HSE06 gives trigonal Be2MgP2 (space group P-3m1) a volume of the unit cell of 70.95 Å³, a number of atoms in the cell of 5 and a volume per atom of 14.19 Å³.
PBE predicts that tetragonal Bi2NiTi4 (space group I4/mcm) has a volume of the unit cell (Z = 4) of 546.3 Å³.
r²SCAN+rVV10 gives monoclinic AgBaSe3Y (space group P2_1/m) a volume of the unit cell (Z = 2) of 331.1 Å³ and a volume per atom of 27.59 Å³.
MACE-MPA-0+D3(BJ) (machine-learned potential) predicts that monoclinic As2GaIn5P4 (space group Pm) has a volume of the unit cell of 310.0 Å³ and a number of formula units Z of 1.
r²SCAN+D3(BJ) gives monoclinic HfS6TiZr (space group Cm) a volume of the unit cell of 386.0 Å³ and a number of formula units Z of 2.
MACE-MPA-0 (machine-learned potential) gives orthorhombic Co3Pd (space group Immm) a volume of the unit cell (Z = 2) of 97.94 Å³.
r2SCAN gives Cs3KEu4Mo8O32 (space group F222) a volume of the unit cell (192 atoms) of 3105 Å³.
r²SCAN+D4 gives monoclinic As2SSe2 (space group C2/m) a volume of the unit cell (Z = 4) of 471.0 Å³ and a volume per atom of 23.55 Å³.
MS-PBEl predicts that orthorhombic PtW (space group Pmma) has a volume of the unit cell of 60.12 Å³ and a number of formula units Z of 2.
LDA predicts that monoclinic AsP3Si2Zn2 (space group C2) has a volume of the unit cell of 303.4 Å³ and a number of formula units Z of 2.
HSE06 gives trigonal Lu2O2Se (space group P-3m1) a volume of the unit cell of 82.12 Å³ and a number of formula units Z of 1.
r2SCAN predicts that Ba2HfMoO6 (space group Fm-3m) has a volume of the unit cell of 552.3 Å³ and a number of formula units Z of 4.